formula  symmetry  method  result
LaYRu  I4mm  r2SCAN+rVV10  energy above hull 79 meV/atom; cohesive energy 5.31 eV/atom; states at Fermi level 0.47 per eV per atom; unenhanced Sommerfeld coefficient 3.30 mJ/(mol K²); density 6.77 g/cm³
LaRh3Sb  Cmcm  r2SCAN  energy above hull 73 meV/atom; cohesive energy 5.20 eV/atom; states at Fermi level 0.61 per eV per atom; unenhanced Sommerfeld coefficient 7.15 mJ/(mol K²); density 9.84 g/cm³; formation energy with spin-orbit coupling -0.637 eV/atom
BaPdGe3  Cmcm  r2SCAN  energy above hull 24 meV/atom; cohesive energy 4.12 eV/atom; states at Fermi level 0.31 per eV per atom; unenhanced Sommerfeld coefficient 3.65 mJ/(mol K²); density 7.02 g/cm³
Y4PSe3  Cmmm  r2SCAN  energy above hull 0.0 meV/atom; cohesive energy 5.48 eV/atom; states at Fermi level 0.37 per eV per atom; unenhanced Sommerfeld coefficient 7.04 mJ/(mol K²); density 5.45 g/cm³
Cs2Rb3IrO6  C2/m  r2SCAN  energy above hull 23 meV/atom; cohesive energy 3.58 eV/atom; states at Fermi level 0.54 per eV per atom; unenhanced Sommerfeld coefficient 15.1 mJ/(mol K²); density 5.47 g/cm³; formation energy with spin-orbit coupling -1.277 eV/atom
Mo3PtCuN  P213  r2SCAN  energy above hull 0.0 meV/atom; cohesive energy 5.55 eV/atom; states at Fermi level 0.31 per eV per atom; unenhanced Sommerfeld coefficient 4.44 mJ/(mol K²); density 12.06 g/cm³; formation energy with spin-orbit coupling -0.342 eV/atom
Cu5RhBr12  C2/m  r2SCAN+U+rVV10  energy above hull 15 meV/atom; states at Fermi level 0.21 per eV per atom; unenhanced Sommerfeld coefficient 8.8 mJ/(mol K²); density 5.23 g/cm³
Sr2Ag5Al3  Ibam  r2SCAN  energy above hull 60 meV/atom; cohesive energy 3.10 eV/atom; states at Fermi level 0.38 per eV per atom; unenhanced Sommerfeld coefficient 8.9 mJ/(mol K²); density 6.01 g/cm³
La8Co3Rh  Cm  r2SCAN  energy above hull 143 meV/atom; cohesive energy 4.31 eV/atom; states at Fermi level 0.73 per eV per atom; unenhanced Sommerfeld coefficient 20.6 mJ/(mol K²); density 5.80 g/cm³
ScNiRhSi2  I-4m2  r2SCAN  energy above hull 29 meV/atom; cohesive energy 5.61 eV/atom; states at Fermi level 0.56 per eV per atom; unenhanced Sommerfeld coefficient 6.60 mJ/(mol K²); density 6.00 g/cm³
AgMnS2  P63/mmc  r2SCAN  energy above hull 32 meV/atom; cohesive energy 3.59 eV/atom; states at Fermi level 0.50 per eV per atom; unenhanced Sommerfeld coefficient 4.72 mJ/(mol K²); density 4.69 g/cm³
MnCrN2  I-42d  r2SCAN  energy above hull 98 meV/atom; cohesive energy 4.70 eV/atom; states at Fermi level 0.14 per eV per atom; unenhanced Sommerfeld coefficient 1.28 mJ/(mol K²); density 5.07 g/cm³